{"formula": "Cu3TaSe4(100) [P-43m] deposited on Cu2ZnSnS4(001) [I-4]", "xc": "r²SCAN+rVV10", "shortest nearest-neighbour distance across the interface [angstrom]": 2.27}
{"formula": "Ba2Ca2Ni3C5", "sg": "C2/m", "xc": "r2SCAN meta-GGA", "elastic shear modulus [GPa]": 24.3, "Young modulus [GPa]": 65.5, "Poisson ratio (ν)": 0.35, "ρ_calc [g/cm³]": 4.55, "incompressibility K [GPa]": 70.3, "universal anisotropy index (5G_V/G_R + K_V/K_R − 6)": 3.0}
{"formula": "RuCu5Zn6", "sg": "Immm, No. 71", "xc": "r2SCAN meta-GGA", "shortest Cu–Zn bond length [angstrom]": 2.52, "shortest Ru–Zn bond length [angstrom]": 2.55}
{"formula": "Na2PbPuS4", "sg": "P2/m", "xc": "r2SCAN meta-GGA", "spacing between the uppermost valence band and the next one of like spin [eV]": 0.39}
{"formula": "Rb3Ta2NCl10", "sg": "I4/mmm, No. 139", "xc": "r²SCAN+rVV10", "valence-band hole effective mass within the ab plane [m₀]": 3.6, "hole eff. mass (c direction) [m₀]": 2.8}
{"formula": "Fe3Al2Si3O12", "sg": "Ia-3d, No. 230", "xc": "DFT-LDA", "remark": "in its own antiferromagnetic order", "total magnetic moment per atom [Bohr magnetons per atom]": 0.00}
{"formula": "V4O3F9", "sg": "C2, No. 5", "xc": "r²SCAN+U", "energy above the convex hull [meV atom⁻¹]": 5, "ρ_calc [g/cm³]": 3.53}
{"formula": "Cs2HgGeSe4", "sg": "I-42m, No. 121", "case": "-1.2% [110] uniaxial strain", "xc": "r²SCAN50+SOC", "theoretical bandgap energy [eV]": 4.72}
{"formula": "ScIn(BO3)2", "sg": "R-3, No. 148", "case": "N(O), at the chemical potential limit most favorable to the defect", "xc": "r²SCAN with HSE06 band edges", "remark": "further charges may be stable", "formation energy at the VBM for charge state 0 [eV]": 2.60, "formation energy at the VBM for charge state -1 [eV]": 5.40}
{"formula": "KAg2", "sg": "P6_3/mmc, No. 194", "xc": "r2SCAN meta-GGA", "Fermi-level DOS projected onto Ag 4d orbitals (per eV per Ag atom)": 0.023}
{"formula": "cubic BAs", "case": "v(B)", "xc": "HSE06 hybrid DFT", "total magnetization for charge state q = 0 [μ_B]": 3, "total magnetization for charge state q = -2 [μ_B]": 1, "total magnetization for charge state q = -3 [μ_B]": 0}
{"formula": "Sr3Cr(BO3)3", "sg": "R-3, No. 148", "case": "600 K", "xc": "r²SCAN+U", "frequency at which the normalised accumulated lattice thermal conductivity for 100 nm crystallites reaches 50% [cm^-1]": 63, "frequency at which the normalised accumulated lattice thermal conductivity for 100 nm crystallites reaches 90% [cm^-1]": 206}
{"formula": "ZrTiPd", "sg": "Amm2", "xc": "r2SCAN meta-GGA", "formation energy from the elements [eV atom⁻¹]": -0.42}
{"formula": "Ba3Rh2Sn4", "sg": "C2/m, No. 12", "xc": "r2SCAN meta-GGA", "average net Bader charge per Ba atom [e]": 1.20, "average net Bader charge per Rh atom [e]": -0.91, "average net Bader charge per Sn atom [e]": -0.45}
{"formula": "W2B/AlN(0001)", "xc": "r²SCAN with HSE06 band edges", "remark": "this method failed its lab check", "n-type barrier height [eV]": 2.31, "p-type barrier height [eV]": 3.30}
{"formula": "BaPtIrGe2", "sg": "I-4m2", "xc": "DFT (PBEsol)", "formation energy from the elements [eV atom⁻¹]": -0.64}
{"formula": "Li3NiCr3S8", "sg": "R-3m, No. 166", "xc": "r2SCAN meta-GGA", "average volume per atom [Å3/atom]": 16.5}
{"formula": "α-Al2O3", "sg": "R-3c", "case": "C on O's site next to C on O's site", "xc": "HSE06 hybrid DFT", "remark": "C_O–C_O(+8) may not be converged; the host may rearrange around C_O–C_O(+8); a level of C_O–C_O may be missing; shallow levels aren't counted", "upper limit of the stable charge-state range [e]": 8}
{"formula": "Ta2RhPt6", "sg": "C2/m", "xc": "r2SCAN meta-GGA", "DOS(E_F) [per eV per atom]": 0.47}
{"formula": "K2GeSe3", "sg": "P-1, No. 2", "case": "Al(Ge)", "xc": "r²SCAN+rVV10 with HSE06 band edges", "remark": "further charges may be stable", "zero-phonon line for electron capture in charge state 0 [eV]": 1.44, "d_FC (electron capture, initial charge state 0) [eV]": 0.65, "average vibrational quantum for electron capture by a centre of charge 0 [meV]": 23, "Huang–Rhys factor (lower bound) for electron capture in the 0 charge state": 28.1, "classical energy barrier to non-radiative electron capture by the defect in charge state 0 [eV]": 0.24, "emission maximum assuming radiative electron capture by a center of charge 0 [eV]": 0.79}
{"formula": "CaPd4In", "sg": "F-43m, No. 216", "xc": "r2SCAN meta-GGA", "zz component of the Ca electric-field-gradient tensor in its principal axis system [×10²¹ V/m²]": 0.00, "zz component of the Pd electric-field-gradient tensor in its principal axis system [×10²¹ V/m²]": -7.10, "palladium electric field gradient (EFG) asymmetry parameter": 0.00, "magnitude of C_Q(Pd) [MHz]": 113, "highest Pd NQR frequency [MHz]": 34.0, "zz component of the In electric-field-gradient tensor in its principal axis system [×10²¹ V/m²]": 0.00}
{"formula": "AcMg2VN4", "sg": "Pmn21", "xc": "r2SCAN meta-GGA", "electron band mass [m₀]": 3.00}
{"formula": "Rb2Pu2ZrS6", "sg": "C2/m, No. 12", "xc": "HSE06 hybrid DFT", "theoretical bandgap energy [eV]": 2.15}
{"formula": "K3La3PuO8", "sg": "R-3m, No. 166", "xc": "r2SCAN meta-GGA", "in-plane electron effective mass m*_ab [m₀]": 6.3}